Within PBEsol+DMFT, Zr6VSb2 in P-62m is found to have a coefficient of the T-linear term in the electronic heat capacity of 19.017 mJ/(mol K²).
Within PBEsol+DMFT, VCo4Ga3 in P4/mmm is found to have a coefficient of the T-linear term in the electronic heat capacity of 40.168 mJ/(mol K²).
Within r²SCAN+rVV10, amorphous Ge20Si16Sb7Se57 (remark: a learned potential made the glass) is found to have a vibrational contribution to the entropy at room temperature of 4.55 k_B per atom and a zero-point energy per atom of 32.1 meV per atom.
Within PBEsol+DMFT, TaNiSb in P63/mmc is found to have a coefficient of the T-linear term in the electronic heat capacity of 5.544 mJ/(mol K²).
Within PBEsol+DMFT, Sr2CuO2F2 in I4/mmm is found to have a coefficient of the T-linear term in the electronic heat capacity of 3.577 mJ/(mol K²).
Within PBEsol+DMFT, CsCl-type iron monoaluminide (FeAl) (+1.6% (111) biaxial strain) is found to have a coefficient of the T-linear term in the electronic heat capacity of 11.796 mJ/(mol K²).
non-crystalline Fe0.67Si0.2Hf0.13 was studied in DFT (r2SCAN) (remark: a learned potential made the glass), where its vibrational contribution to the entropy at room temperature equals 3.50 k_B per atom and its zero-point energy per atom equals 39.3 meV per atom.
Within a learned potential, harmonic, on a structure that the potential relaxed and DFT didn't, CuCdGaS3 in C2221 is found to have an upper-to-lower edge frequency ratio of the lowest phonon band gap (machine-learning potential, 1 if no gap) of 1.29, a ZPE (MLIP) of 38.4 meV per atom and a vibrational entropy at 298 K by a learned potential of 189.0 J/(mol K).
MnP-type cobalt monophosphide (CoP) (double counting: fixed, bands: r2scan, kelvin: 600) was studied in r²SCAN+DMFT at 600 K with a fixed double counting, where its smaller of the magnetic-ion shares of the valence and conduction band edge states in DMFT, taken as 0 when no gap exists or a wide band sets it equals 0.00 % and its electronic heat capacity coefficient by DMFT equals 2.8 mJ/(mol K²).
Within PBEsol+DMFT, CoSiN2 in P63/mmc (on the lattice of CoCN2) is found to have a coefficient of the T-linear term in the electronic heat capacity of 5.344 mJ/(mol K²).
LuAl(BO3)2 in R-3 was studied in harmonic phonons in HSE06 (as a correction to r²SCAN's), where its phonon entropy at 298 K calculated with the HSE06 hybrid functional equals 134 J/(mol K), its C_V (298 K, harmonic, HSE06) equals 150 J/(mol K), its upper-to-lower edge frequency ratio of the lowest phonon band gap (HSE06, 1 if no gap) equals 1.12, its highest zone-centre mode wavenumber from HSE06 neglecting LO/TO splitting equals 1282 cm^-1, its HSE06 imaginary soft-mode frequency (most negative value, 0 if none) equals 0 cm^-1 and its lowest ω_opt(Γ) from HSE06 (< 0 if imaginary) equals 144 cm^-1.
GeNb3S6 in P6322 was studied in DFT (r2SCAN), where its energy above the hull (EAH) equals 0.0 meV per atom, its atomisation energy per atom equals 5.21 eV per atom, its D(E_F) equals 0.29 per eV per atom, its Sommerfeld parameter γ from the bare DOS at E_F equals 6.9 mJ/(mol K²) and its crystallographic density D_x equals 4.55 g/cm3. In experiments on GeNb3S6 (2H-NbS2 superstructure, hexagonal), the density is 4.64 g/cm³ (calculated from lattice parameters, X-ray).
Within r²SCAN+rVV10, Se2F in P1 is found to have a heat capacity at 50 K and constant volume of 27.3 J/(mol K), a heat capacity at 100 K and constant volume of 46.5 J/(mol K), a heat capacity at 200 K and constant volume of 63.0 J/(mol K), a heat capacity at 298 K and constant volume of 68.7 J/(mol K), a heat capacity at 600 K and constant volume of 73.2 J/(mol K) and a heat capacity at 1000 K and constant volume of 74.1 J/(mol K).
Y6CoPt2 in P21/c was studied in DFT (r2SCAN), where its energy above the hull (EAH) equals 63 meV per atom, its atomisation energy per atom equals 5.17 eV per atom, its D(E_F) equals 0.81 per eV per atom, its Sommerfeld parameter γ from the bare DOS at E_F equals 17.19 mJ/(mol K²), its crystallographic density D_x equals 6.98 g/cm3 and its spin-orbit-corrected formation energy per atom equals -0.623 eV per atom.
Within PBEsol+DMFT, a (100)-cut slab of HfTi2O (roughly 9 angstroms thick, using the ordered phase's crystallographic axes, outermost titanium atoms replaced by molybdenum) is found to have a coefficient of the T-linear term in the electronic heat capacity of 7.524 mJ/(mol K²).
Within r²SCAN+rVV10, KSmSe2 in R-3m is found to have a heat capacity at 50 K and constant volume of 41.2 J/(mol K), a heat capacity at 100 K and constant volume of 76.8 J/(mol K), a heat capacity at 200 K and constant volume of 93.2 J/(mol K), a heat capacity at 298 K and constant volume of 96.8 J/(mol K), a heat capacity at 600 K and constant volume of 98.8 J/(mol K) and a heat capacity at 1000 K and constant volume of 99.6 J/(mol K).
Within PBEsol+DMFT, W3Cr in Fm-3m is found to have a coefficient of the T-linear term in the electronic heat capacity of 7.032 mJ/(mol K²).
HfTiZnIn in P4mm (+2.4% biaxial strain in the (001) plane) was studied in PBEsol+DMFT, where its coefficient of the T-linear term in the electronic heat capacity equals 12.508 mJ/(mol K²).
Within PBEsol+DMFT, TaTiFe4 in F-43m is found to have a coefficient of the T-linear term in the electronic heat capacity of 54.822 mJ/(mol K²).
Within PET-OMAD-S (machine-learned potential), CaS2 in I4/mcm is found to have a lowest Γ-point phonon frequency excluding acoustic modes (imaginary reported as negative) of 97.08 cm^-1, an average linear thermal expansion coefficient at room temperature of 16.71 ×10⁻⁶ K⁻¹, a linear thermal expansivity normal to the c-axis at room temperature of 11.27 ×10⁻⁶ K⁻¹, a CTE ∥ c at room temperature of 27.59 ×10⁻⁶ K⁻¹, a Gruneisen gamma at room temperature of 1.540 and a C_p at room temperature of 69.24 J/(mol K).
Within DFT (PBEsol), rhombohedral BTO (BaTiO3) (P = 5 GPa) is found to have a lowest Γ-point phonon frequency excluding acoustic modes (imaginary reported as negative) of 128.7 cm^-1, an average linear thermal expansion coefficient at room temperature of 3.705 ×10⁻⁶ K⁻¹, a linear thermal expansivity normal to the c-axis at room temperature of 5.326 ×10⁻⁶ K⁻¹, a CTE ∥ c at room temperature of 0.463 ×10⁻⁶ K⁻¹, a Gruneisen gamma at room temperature of 0.660 and a C_p at room temperature of 100.80 J/(mol K). In the lab, BaTiO3 (P4mm) at ambient pressure shows a linear thermal expansion coefficient of 10 10⁻⁶/K (ceramic, 273 to 1273 K), a linear thermal expansion coefficient of 6.2 10⁻⁶/K (single crystal, along c, 277 to 293 K) and a heat capacity of 101.4 J/(mol K) (ceramic, 295 K). In the lab, BaTiO3 (tetragonal perovskite, P4mm) at ambient pressure shows a Grüneisen parameter of 1 (293 K). In the lab, BaTiO3 (tetragonal, P4mm) at ambient pressure shows a linear thermal expansion coefficient of 15.7 10⁻⁶/K (single crystal, in the basal plane, 293 K).
Ce2Mn3Cu9As7 in P-6 was studied in DFT (r2SCAN), where its energy above the hull (EAH) equals 26 meV per atom, its atomisation energy per atom equals 3.93 eV per atom, its D(E_F) equals 0.06 per eV per atom, its Sommerfeld parameter γ from the bare DOS at E_F equals 2.9 mJ/(mol K²) and its crystallographic density D_x equals 7.55 g/cm3.
Within PBEsol+DMFT, Ta3Nb2Fe in Cmmm is found to have a coefficient of the T-linear term in the electronic heat capacity of 15.972 mJ/(mol K²).
Within PBEsol+DMFT, a (11-20)-oriented surface of PtNi3 in R-3m (3.9 Å thick layer) is found to have a coefficient of the T-linear term in the electronic heat capacity of 108.80 mJ/(mol K²).